{"formula": "Lu2CN2O2", "sg": "P6_3/mmc", "xc": "HLE16", "mean electron mass [m_e]": 1.29}